Compound & Symmetry & System & Theory & Remark & Result \\
\hline
Zn$_3$GeP$_2$Se$_2$ & I$\bar{4}$2d, tetragonal & - & r²SCAN+rVV10 & - & lattice thermal conductivity κ$_a$ at 300 K from r2SCAN BTE calculations 10.79 W/(m·K); κ$_{lat}$,b (300 K, BTE, r2SCAN) 10.79 W/(m·K); phonon thermal conductivity along the c axis at 300 K from r2SCAN Boltzmann transport calculations 9.40 W/(m·K); cutoff MFP giving half of the total lattice thermal conductivity at 300 K by the BTE with the r2SCAN meta-GGA 416.0 nm; mean κ$_{lat}$ at 300 K with no phonon–isotope scattering (r2SCAN phonon BTE) 10.57 W/(m·K); fractional four-phonon contribution to the inverse lifetime of heat-carrying phonons at 300 K from Boltzmann transport theory at the r2SCAN level 7.9 % \\
Ti2NbGaH & P4/mmm & spin-orbit: if heavy & r2SCAN & - & ω$_{log}$ (r2SCAN, with any SOC correction) 12.2 meV; clean-limit λ$_L$ (r2SCAN, SOC-corrected where applicable) 80 nm; clean-limit coherence length (r2SCAN, with any SOC correction) 12 nm; r2SCAN Fermi-surface spread of the superconducting gap Δ$_k$, including any spin-orbit correction 78 %; λ$_{ep}$⟨(ħω)²⟩ in r²SCAN, including any correction for spin–orbit coupling 431 meV² \\
SmErIn2Se4 & P2/m & - & r²SCAN+rVV10 shifted to the HSE06 gap & - & refractive index along the b axis at 589 nm 3.23; refractive index at 589 nm for light polarized along a 3.25; index of refraction at 589 nm for light polarized perpendicular to the ab-plane 3.60 \\
samarium(III) arsenate & I4$_1$/a, tetragonal & hole transport & HSE06 & - & 300 K Seebeck coefficient when doped to 1e+18 carriers per cubic centimeter 748 μV/K; 300 K Seebeck coefficient when doped to 1e+19 carriers per cubic centimeter 550 μV/K; 300 K Seebeck coefficient when doped to 1e+20 carriers per cubic centimeter 353 μV/K; 300 K Seebeck coefficient when doped to 1e+21 carriers per cubic centimeter 168 μV/K \\
C$_{12}$H$_{18}$O$_4$ & Cc, monoclinic & - & r²SCAN+rVV10 & - & elastic constant C$_{46}$ -2.3 GPa \\
GaZnHf$_2$ & Amm2, orthorhombic & - & r2SCAN & - & reflectivity (450 nm) 37 %; reflectivity (550 nm) 42 %; reflectivity (633 nm) 45 %; reflectivity (650 nm) 46 % \\
Ca3Pd4Al7 & C2/m & - & r2SCAN & - & ΔE$_f$ -0.7 eV/atom \\
RbSrCo2Br8 & P-1 & - & r²SCAN+U+rVV10 & - & magnetic moment 0.0 μ_B/atom \\
Y2Ni3IrP4 & P-4m2 & - & r2SCAN & metallic, and in good metals electrons carry most of the heat & bulk-to-shear modulus ratio 2.81; P-wave velocity V$_P$ 5.65 km s⁻¹; S-wave velocity V$_S$ 2.78 km s⁻¹; average elastic wave velocity v$_m$ 3.12 km s⁻¹; Debye temperature (Θ$_D$) 379 K; κ$_L$,min 1.0 W/(m·K) \\
TiZr$_2$N$_2$ & C2/m, monoclinic & - & r2SCAN & - & mean Bader atomic volume of zirconium 14.2 Å3; mean Bader atomic volume of titanium 14.2 Å3; mean Bader atomic volume of nitrogen 12.4 Å3 \\
amorphous Sb27Si19Se54 & - & - & r²SCAN+rVV10 & a learned potential made the glass & mass density ρ$_m$ 4.28 g/cm^3 \\
a-O-Te (33.3 at.% Te, balance O) & - & chlorine interstitial & HSE06 & this method missed its lab check; a learned potential made the glass & trap level σ over sites (vertical transition 0 → +1, energies from E$_v$) 0.03 eV; trap level σ over sites (vertical transition 0 → -1, energies from E$_v$) 0.15 eV \\